Simulation summary

[r²SCAN] tetragonal ScZrNiC3 (space group P4/nmm, no. 129): density = 5.72 g/cm³, energy above competing phases = 23 meV/atom, cohesive energy = 6.77 eV/atom, states at Fermi level = 0.25 per eV per atom
[r²SCAN] rhombohedral lithium hydrogen fluoride (space group R-3m, no. 166): volume = 8 Å³/atom
[GGA-PBEsol] rhombohedral In2NP (space group R3m, no. 160): density of states within about 0.2 eV of the Fermi level = 0.128 states/eV per atom, shear modulus (Hill average) = 31.16 GPa, Young's modulus (Hill average) = 83.45 GPa, elastic constant C11 = 130.3 GPa, elastic constant C12 = 62.77 GPa, elastic constant C13 = 55.78 GPa
[SevenNet-0+D3(BJ) (machine-learned potential)] rhombohedral indium(II) telluride (space group R3m, no. 160), isolated sheet, 3L: cleavage energy = 0.3 J/m2
[derived from perturbation theory for the dielectric response (r²SCAN)] CsPd2Se3 (space group R-3m): largest principal refractive index = 3.56, mean Born charge of Pd = 0.87 e
[r²SCAN+rVV10] orthorhombic Tl2TiO3 (space group Cmcm, no. 63): net moment = 0.0 μB/atom
[r²SCAN] orthorhombic LiCuPdO2 (space group Cmcm, no. 63): energy of formation = -1.0 eV/atom
[r²SCAN] γ-titanium monoaluminide (space group P4/mmm, no. 123), +3% equibiaxial strain in (001): density of states within about 0.2 eV of the Fermi level = 0.858 states/eV per atom, mean Fermi velocity = 3.923 10⁵ m/s, Drude plasma energy (mean over directions) = 4.875 eV, Drude plasma energy (in the basal plane) = 5.082 eV, Drude plasma energy (along c) = 4.432 eV, resistivity times mean free path, ρλ (mean over directions) = 9.052 10⁻¹⁶ Ω m²